Crystal & Space group & Method & Result \\
\hline
CrSnGeO$_6$ & P4$_2$nm, No. 102 & r²SCAN+U & mean Bader charge (Cr) 2.13 e; mean Bader charge (Sn) 2.63 e; mean Bader charge (Ge) 2.57 e; mean Bader charge (O) -1.22 e \\
Na$_4$MnSn$_3$S$_8$ & R$\bar{3}$m, No. 166 & r2SCAN meta-GGA & mean Bader charge (Na) 0.85 e; mean Bader charge (Mn) 1.28 e; mean Bader charge (Sn) 1.47 e; mean Bader charge (S) -1.14 e \\